Calculated properties

## trigonal SrMg2FeH8 in P-3m1, no. 164
r²SCAN results
first-order pressure coefficient of the electronic gap: 17.8 meV/GPa
calculated volumetric deformation potential of the energy gap: -1.02 eV
calculated rate of change of the minimum vertical gap with the natural logarithm of volume: -1.30 eV
bulk modulus −V(∂P/∂V): 57.0 GPa

## orthorhombic LaCuMg2S4 in Cmcm, no. 63
r²SCAN results
first-order pressure coefficient of the electronic gap: -7.6 meV/GPa
calculated volumetric deformation potential of the energy gap: 0.60 eV
calculated rate of change of the minimum vertical gap with the natural logarithm of volume: 0.02 eV
bulk modulus −V(∂P/∂V): 79.5 GPa

## BaPdO3 in P63cm
r²SCAN results
first-order pressure coefficient of the electronic gap: -5.1 meV/GPa
calculated volumetric deformation potential of the energy gap: 0.39 eV
calculated rate of change of the minimum vertical gap with the natural logarithm of volume: -0.71 eV
bulk modulus −V(∂P/∂V): 75.3 GPa

## Mg3ZnO4 in Pm-3m
r²SCAN results
first-order pressure coefficient of the electronic gap: 32.8 meV/GPa
calculated volumetric deformation potential of the energy gap: -5.68 eV
calculated rate of change of the minimum vertical gap with the natural logarithm of volume: -9.28 eV
bulk modulus −V(∂P/∂V): 173 GPa

## tetragonal Cs2GeBr2Cl4 in I4/mmm, no. 139
r2SCAN+rVV10 results
first-order pressure coefficient of the electronic gap: -143 meV/GPa
calculated volumetric deformation potential of the energy gap: 2.22 eV
calculated rate of change of the minimum vertical gap with the natural logarithm of volume: 2.22 eV
bulk modulus −V(∂P/∂V): 15.5 GPa